{"compound": "TaPtAl", "space_group": "#107", "method": "r2SCAN meta-GGA", "ε_2^inter(0.5 eV)": 1.2, "ε_2^inter(0.75 eV)": 22, "ε_2^inter(1 eV)": 33, "ε_2^inter(1.25 eV)": 38, "ε_2^inter(1.5 eV)": 30, "ε_2^inter(2 eV)": 25}
{"compound": "NiPtCuGa", "space_group": "#47", "method": "r2SCAN meta-GGA", "ε_2^inter(0.5 eV)": 54, "ε_2^inter(0.75 eV)": 82, "ε_2^inter(1 eV)": 60, "ε_2^inter(1.25 eV)": 36, "ε_2^inter(1.5 eV)": 31, "ε_2^inter(2 eV)": 22}
{"compound": "Pt4Sb3As", "space_group": "P-6m2", "method": "r2SCAN meta-GGA", "ε_2^inter(0.5 eV)": 89, "ε_2^inter(0.75 eV)": 56, "ε_2^inter(1 eV)": 43, "ε_2^inter(1.25 eV)": 38, "ε_2^inter(1.5 eV)": 32, "ε_2^inter(2 eV)": 16}
{"compound": "FeNiAl2", "space_group": "#123", "method": "r2SCAN meta-GGA", "ε_2^inter(3 eV)": 10, "ε_2^inter(5 eV)": 7.9}
{"compound": "AcS", "space_group": "#225", "method": "r2SCAN+rVV10", "ε_2^inter(0.5 eV)": 1.5, "ε_2^inter(0.75 eV)": 3.7, "ε_2^inter(1 eV)": 3.2, "ε_2^inter(1.25 eV)": 2.4, "ε_2^inter(1.5 eV)": 1.8, "ε_2^inter(2 eV)": 1.1}
{"compound": "FeCoAlGe", "space_group": "F-43m", "method": "r2SCAN meta-GGA", "ε_2^inter(0.5 eV)": 26, "ε_2^inter(0.75 eV)": 23, "ε_2^inter(1 eV)": 23, "ε_2^inter(1.25 eV)": 24, "ε_2^inter(1.5 eV)": 27, "ε_2^inter(2 eV)": 20}
{"compound": "NdPdSn", "space_group": "#62", "method": "r2SCAN meta-GGA", "ε_2^inter(0.5 eV)": 34, "ε_2^inter(0.75 eV)": 21, "ε_2^inter(1 eV)": 21, "ε_2^inter(1.25 eV)": 23, "ε_2^inter(1.5 eV)": 18, "ε_2^inter(2 eV)": 13}
{"compound": "Ca2ZnSb", "space_group": "#38", "method": "r2SCAN+rVV10", "ε_2^inter(3 eV)": 10, "ε_2^inter(5 eV)": 6.8}
{"compound": "Ti4SiN3", "space_group": "#194", "method": "r2SCAN meta-GGA", "ε_2^inter(0.5 eV)": 57, "ε_2^inter(0.75 eV)": 51, "ε_2^inter(1 eV)": 41, "ε_2^inter(1.25 eV)": 36, "ε_2^inter(1.5 eV)": 33, "ε_2^inter(2 eV)": 23}
{"compound": "SrAu3Ge", "space_group": "#107", "method": "r2SCAN meta-GGA", "ε_2^inter(0.5 eV)": 31, "ε_2^inter(0.75 eV)": 36, "ε_2^inter(1 eV)": 29, "ε_2^inter(1.25 eV)": 21, "ε_2^inter(1.5 eV)": 20, "ε_2^inter(2 eV)": 23}
{"compound": "YSc5Al6", "space_group": "#71", "method": "r2SCAN meta-GGA", "ε_2^inter(3 eV)": 14, "ε_2^inter(5 eV)": 5.6}
{"compound": "LuNiPb", "space_group": "#189", "method": "r2SCAN meta-GGA", "ε_2^inter(0.5 eV)": 13, "ε_2^inter(0.75 eV)": 10, "ε_2^inter(1 eV)": 45, "ε_2^inter(1.25 eV)": 29, "ε_2^inter(1.5 eV)": 28, "ε_2^inter(2 eV)": 20}
{"compound": "PtSc6Se5", "space_group": "C2/m", "method": "r2SCAN meta-GGA", "ε_2^inter(0.5 eV)": 35, "ε_2^inter(0.75 eV)": 29, "ε_2^inter(1 eV)": 21, "ε_2^inter(1.25 eV)": 19, "ε_2^inter(1.5 eV)": 15, "ε_2^inter(2 eV)": 7.8}
{"compound": "YV2Si2", "space_group": "#139", "method": "r2SCAN meta-GGA", "ε_2^inter(3 eV)": 13, "ε_2^inter(5 eV)": 8.1}
{"compound": "Y6Sn2TeSe3", "space_group": "#12", "method": "r2SCAN+rVV10", "ε_2^inter(3 eV)": 8.0, "ε_2^inter(5 eV)": 7.7}
{"compound": "BaNiZnGa2", "space_group": "#123", "method": "r2SCAN meta-GGA", "ε_2^inter(3 eV)": 14, "ε_2^inter(5 eV)": 5.7}